Simulation summary

crystal & space group & system & functional & remark & result & experiment \\
\hline
monoclinic ordered In₀.₇₅Al₀.₂₅N & Cm & Mg incorporated on the Al sublattice, in equilibrium with the phases into which the crystal would decompose & r2SCAN with HSE06 band edges & - & formation energy with Fermi level in mid gap 0.59 eV & - \\
Sr3Ce2PuN6 & C2/m & - & r²SCAN & - & other spins edge below the valence band top 0.69 eV; other spins edge above the conduction band bottom 0.13 eV & - \\
Li8Ta2O9 & P-1 & F on O's site, site 2i at 0.02 0.35 0.86 & r2SCAN with HSE06 band edges & further charges may be stable & emission width at 300 K (hole capture at charge 0) 0.78 eV & - \\
trigonal CaMg₅P₄ & P3̄m1 & +2.4% biaxial strain in the (0001) plane, other dimensions held & PBEsol & - & lowest optical phonon at the zone centre (negative if imaginary) 82.64 cm⁻¹; mean electronic relative permittivity 8.864; long-wavelength refractive index (mean over directions) 2.977; birefringence (extraordinary less ordinary index) 0.087 & - \\
rhombohedral Ti₄MoV₃C₄ & R3m & - & r²SCAN & - & density of states within about 0.4 eV of the Fermi level 0.777 states/eV per atom & - \\
orthorhombic CaSi₂O₅ & Pnma & - & r2SCAN+rVV10 & - & net moment 0.00 μB per atom & - \\
tetragonal PrOs₂Si₂ & I4/mmm & - & r²SCAN & - & resistivity times mean free path along worst axis 17.6 ×10⁻¹⁶ Ω m² & - \\
triclinic Zn₂Mn(AsO₄)₂ & P1̄ & - & r2SCAN+U & - & gap slope with pressure -23.8 meV/GPa; calculated gap slope with log volume 1.84 eV; calculated least direct gap slope with log volume 1.84 eV; log moment slope with log volume 0.02; hydrostatic bulk modulus 77.2 GPa & - \\
monoclinic VW₂CN₂ & C2 & at 10 GPa & PET-OMAD-S (machine-learned potential) & without LO-TO splitting & top optical phonon 759 cm⁻¹ & - \\
monoclinic Mg₂GaSbN₄ & Pc & - & r2SCAN+rVV10 & - & net moment 0.00 μB per atom & - \\
Nb(100)/Nb₃Au(100) stack & - & - & r2SCAN+rVV10 & - & work of separation 4.29 J/m²; shortest distance across 2.50 Å; contact potential -0.230 eV & - \\
Nb2Co2InSb & I-42d & holes & r2SCAN + SOC & The undoped crystal's own electrons and holes change the coefficient by 10 μV/K or more up to 10¹⁹ per cm³ at 900 K, and the second set's often at heavier doping and lower temperature too. Those values hang on the gap, and on giving electrons and holes the same relaxation time. HSE06 gives these bands a gap of 0.89 eV & highest power factor over relaxation time (with a coefficient of at least 100 microvolt per K, 300 K) 5.7 ×10¹⁰ W/(m K² s) & - \\
tetragonal BaYCrNiO₅ & P4mm & - & PET-OMat-S (machine-learned potential) & - & bulk modulus 131 GPa & - \\
CaF₂(110)/MgSiN₂(010) stack & - & - & r2SCAN+rVV10 & - & work of separation 0.918 J/m²; shortest distance across 1.73 Å; interface dipole -1.22 eV & - \\
orthorhombic sodium perchlorate & Cmcm & electrons & r2SCAN + SOC & - & highest power factor over relaxation time (300 K) 3.2 ×10¹⁰ W/(m K² s); highest power factor over relaxation time (600 K) 8.9 ×10¹⁰ W/(m K² s); highest power factor over relaxation time (900 K) 16 ×10¹⁰ W/(m K² s) & - \\
monoclinic TeS₃O₈ & C2 & - & PBEsol & - & volume 16.8 Å³ per atom & - \\
hexagonal ErIrSn & P6̄2m & - & r²SCAN & - & spin polarisation of the current, negative for the minority spin 0.00 %; lowest plasma frequency of any direction 2.95 eV; highest plasma frequency of any direction 4.43 eV; resistivity times mean free path 17.8 10⁻¹⁶ Ω m²; resistivity times mean free path, along the best axis 11.1 10⁻¹⁶ Ω m²; resistivity times mean free path, along the worst axis 25.5 10⁻¹⁶ Ω m² & - \\
orthorhombic Na₃MnOS₃ & Cmc2₁ & - & r²SCAN & - & energy of formation -1.23 eV per atom & - \\
monoclinic Ca₂MgTeO₆ & P2₁/c & at 300 K & r²SCAN & - & cubic forces at classical thermal displacements percent of harmonic 14; four phonon percent of heat carrying phonons scattering 9; tunnelling percent of conductivity 7 & - \\
trigonal indium tellurate & P321 & - & r²SCAN & - & static permittivity 11.4 & - \\
triclinic ZnAl₂Te₃Se & P1 & - & r2SCAN and r2SCAN+rVV10 & signs depend on the cell's orientation & Pockels coefficient (r22) -0.41 pm/V; Pockels coefficient (r42) -0.34 pm/V; Pockels coefficient (r32) -0.32 pm/V; Pockels coefficient (r13) 0.24 pm/V; Pockels coefficient (r33) -0.23 pm/V; Pockels coefficient (r11) -0.23 pm/V & - \\
orthorhombic Sc₃Ga₅ & Cmcm & - & r²SCAN & - & width of hyperbolic range 0.00 eV; mean interband ε2 from 800 to 2500 nm 43 & - \\
Sr2YbReO6 & Fm-3m & - & r²SCAN & - & absorption of a small sphere in water (400 to 700 nm) 4.2 μm²/μm³; absorption of a small sphere in water (700 to 1350 nm) 13 μm²/μm³ & - \\
triclinic C₉H₁₅NOS & P1̄ & - & r2SCAN+rVV10 shifted to the HSE06 gap & - & onset of direct absorption at 1 per μm 4.70 eV; calculated onset above band gap 0.13 eV; onset of direct absorption at 10 per μm 5.09 eV; direct absorption at 589 nm 0.00 per μm; efficiency of an ideal solar cell 0.5 μm thick by direct absorption 0.0 % & - \\
AgCuCdSnSe4 & I-4 & interstitial H & HSE06 & - & transition level above valence band (+1/0) 0.61 eV; transition level below conduction band (+1/0) 0.00 eV & - \\
tetragonal HfCoGe₂ & P4/nmm & +4.5% biaxial strain in the (110) plane, other dimensions held & PET-OMat-S (machine-learned potential) & - & energy relative to the unstrained cell 54.98 meV/atom; mean in-plane stress, positive in tension 11.00 GPa & - \\
tetragonal Ca₂Cu₄GaSi₃ & P4̄m2 & - & r²SCAN & - & unscreened plasma energy of free electrons 6.04 eV; least unscreened plasma energy over polarisations 5.81 eV; lowest plasmon 14.74 eV; plasmonic quality −ε1/ε2 at 633 nm 0.42; sunlight absorbed by an opaque piece 35 %; daylight through a 10 nm film 37 % & - \\
tetragonal Y₂MgPt₄Ga₃ & P4̄m2 & - & r²SCAN & - & width of hyperbolic range 0.00 eV; mean interband ε2 from 800 to 2500 nm 43 & - \\
monoclinic Sc₆GeSe₂S₃ & C2/m & - & r²SCAN & - & states at the Fermi level per eV per atom of its element (Sc 3d) 0.75; states at the Fermi level per eV per atom of its element (Ge 4s) 0.003; states at the Fermi level per eV per atom of its element (Ge 4p) 0.10; states at the Fermi level per eV per atom of its element (Se 4p) 0.067; states at the Fermi level per eV per atom of its element (S 3p) 0.043 & - \\
tetragonal MgAl₂SiN₄ & I4̄2m & neutral missing Mg atom, Mg-rich & r²SCAN & - & unrelaxed formation energy 6.98 eV; change of net moment 2 μB & - \\
SiGe & Fmmm & -1% biaxial strain in the (001) plane & r2SCAN+rVV10 & doubtful: the gap is so narrow that the bands may be crossed or inverted & calculated band gap 0.03 eV & Si0.5Ge0.5 (alloy, amorphous): optical gap = 1.43 eV (film, hydrogenated a-Si,Ge:H, about 50 at.% Ge, magnetron sputtered, Tauc plot) \\
amorphous Fe-B-Co-Hf (14 at.% B, 13 at.% Co and 10 at.% Hf, balance Fe) & - & - & r²SCAN & a learned potential made the glass; this method failed its lab check & vibrational thermal conductivity at 300 K 0.69 W/(m K) & - \\